1. Na2BaPa2O7 in I4/mmm: r2SCAN shifted to the HSE06 gap refractive index at 589 nm (E ⊥ c) 1.89, index of refraction along c at a wavelength of 589 nm 1.93
2. NaMn5Cl12 in C2/m: r2SCAN+U+rVV10 shifted to the HSE06 gap refractive index n for 589 nm light polarised at 26° to the c axis 1.56, refractive index n at 41° from [010] (λ = 589 nm) 1.84, RI at 589 nm (vibration direction 30° from a) 1.96
3. CsHgBr3 in P3_121: r2SCAN+rVV10 shifted to the HSE06 gap refractive index at 589 nm (E ⊥ c) 2.12, index of refraction along c at a wavelength of 589 nm 2.20
4. Cs2LiCuCl6 in I4/mmm: r2SCAN+rVV10 shifted to the HSE06 gap refractive index at 589 nm (E ⊥ c) 0.88, index of refraction along c at a wavelength of 589 nm 0.87
5. Cs2Tl2ZnF6 in C2/m: r2SCAN shifted to the HSE06 gap refractive index along a* (λ = 589 nm) 1.65, n_b(589 nm) 1.66, index of refraction along c at a wavelength of 589 nm 1.67
6. K2NiCl2F2 in C2/m: r2SCAN+U shifted to the HSE06 gap RI at 589 nm (vibration direction 13° from a) 1.57, refractive index n for 589 nm light polarised at 17° to the c axis 1.63, n_b(589 nm) 1.66
7. NiIrSbO6 in P42nm: r2SCAN+U shifted to the HSE06 gap refractive index at 589 nm (E ⊥ c) 3.20, index of refraction along c at a wavelength of 589 nm 2.55
8. MnCrO4 in C2/m: r2SCAN+U shifted to the HSE06 gap RI at 589 nm (vibration direction 42° from a) 2.56, n_b(589 nm) 2.63, refractive index n for 589 nm light polarised at 29° to the c axis 2.85